trigonal MnNpTiO<sub>6</sub> [P-31c, no. 163] by r2SCAN+U => unit cell volume 221.4 Å³, number of atoms in the cell 18
gray tin (Sn) by r²SCAN => unit cell volume (8 atoms) 283.3 Å³
tetragonal GaAl<sub>2</sub>P<sub>2</sub>Sb [I-4m2, no. 119] by TM => unit cell volume 274.3 Å³, number of atoms in the cell 12, volume per atom 22.86 Å³
orthorhombic BiPO<sub>4</sub> [Cmmm, no. 65] by PET-OMAD-S (machine-learned potential) => unit cell volume 139.1 Å³, number of atoms in the cell 12
UO2(OH)2 [Pbca] by r2SCAN+rVV10 => unit cell volume 341.6 Å³, number of formula units Z 4
rhombohedral SrAg<sub>4</sub>P<sub>2</sub> [R-3m, no. 166] by HSE => unit cell volume (hexagonal axes, Z = 3) 420.0 Å³, volume per atom 20.00 Å³
tetragonal Na<sub>2</sub>H<sub>4</sub>InO<sub>4</sub>Cl [P4/nmm, no. 129] by SevenNet-l3i5 (machine-learned potential) => unit cell volume (24 atoms) 329.6 Å³
antifluorite K<sub>2</sub>S by mBEEF => unit cell volume (Z = 4) 411.7 Å³, volume per atom 34.31 Å³
tetragonal NbSn<sub>2</sub> [I4/mmm, no. 139] by GGA-PBEsol => unit cell volume 121.9 Å³, number of formula units Z 2
CsCl-type TlI [Pm-3m] by r2SCANh => unit cell volume 76.36 Å³, number of formula units Z 1, volume per atom 38.18 Å³
tetragonal VPd<sub>6</sub>Al [P4/mmm, no. 123] by r²SCAN => unit cell volume (Z = 1) 115.9 Å³, volume per atom 14.49 Å³
monoclinic Zn<sub>2</sub>ZrTiO<sub>6</sub> [C2/m, no. 12] by GGA-PBE => unit cell volume 256.7 Å³, number of formula units Z 2
tetragonal La<sub>2</sub>Ge [I4/mmm, no. 139] by r²SCAN => unit cell volume 365.6 Å³, number of formula units Z 4
orthorhombic Ta<sub>3</sub>As<sub>5</sub> [Pmmm, no. 47] by GGA-PBEsol => unit cell volume 135.0 Å³, number of formula units Z 1, volume per atom 16.87 Å³
hexagonal Ho<sub>2</sub>RuIr<sub>3</sub> [P6<sub>3</sub>/mmc, no. 194] by r²SCAN => unit cell volume (Z = 2) 210.6 Å³
rhombohedral Na<sub>3</sub>LaCl<sub>6</sub> [R-3, no. 148] by PET-OMAD-S (machine-learned potential) => unit cell volume (hexagonal axes) 849.9 Å³, number of atoms in the cell 30